- Sr3AlSi3 (space group C2/m): DFT-r2SCAN mean Sr Bader volume 21.1 Å³, mean Al Bader volume 13.2 Å³, mean Si Bader volume 35.7 Å³
- orthorhombic Ca3Zn8Al3 (space group Immm): DFT-r2SCAN mean Ca Bader volume 13.9 Å³, mean Zn Bader volume 20.7 Å³, mean Al Bader volume 17.2 Å³
- monoclinic K2AuPO4 (space group P21/m): DFT-r2SCAN mean K Bader volume 19.7 Å³, mean Au Bader volume 26.7 Å³, mean P Bader volume 2.9 Å³, mean O Bader volume 16.6 Å³
- BaIn5 (space group Cmmm): DFT-r2SCAN mean Ba Bader volume 27.4 Å³, mean In Bader volume 29.9 Å³
- hexagonal ZnTi4N3 (space group P63/mmc): DFT-r2SCAN mean Zn Bader volume 20.4 Å³, mean Ti Bader volume 8.9 Å³, mean N Bader volume 11.2 Å³
- cubic AuSbS (space group P213): DFT-r2SCAN mean Au Bader volume 22.6 Å³, mean Sb Bader volume 23.3 Å³, mean S Bader volume 23.2 Å³
- tetragonal Zr2RuGa8 (space group P4/mmm): DFT-r2SCAN mean Zr Bader volume 14.9 Å³, mean Ru Bader volume 18.8 Å³, mean Ga Bader volume 17.2 Å³
- rhombohedral NaPb2RhO6 (space group R3): DFT-r2SCAN mean Na Bader volume 7.5 Å³, mean Pb Bader volume 16.1 Å³, mean Rh Bader volume 11.2 Å³, mean O Bader volume 13.3 Å³
- C6H8N2 (space group P21/c): r2SCAN+rVV10 mean C Bader volume 9.1 Å³, mean H Bader volume 6.0 Å³, mean N Bader volume 16.0 Å³
- tetragonal Ba2Au4Zn3Sn (space group P-4m2): DFT-r2SCAN mean Ba Bader volume 25.9 Å³, mean Au Bader volume 27.7 Å³, mean Zn Bader volume 16.3 Å³, mean Sn Bader volume 23.7 Å³
- K2AcNpO6 (space group P21/c): DFT-r2SCAN mean K Bader volume 19.2 Å³, mean Ac Bader volume 22.1 Å³, mean Np Bader volume 13.2 Å³, mean O Bader volume 16.5 Å³
- tetragonal LaYAg2Bi4 (space group P4mm): r2SCAN+rVV10 mean La Bader volume 23.6 Å³, mean Y Bader volume 17.5 Å³, mean Ag Bader volume 21.6 Å³, mean Bi Bader volume 32.9 Å³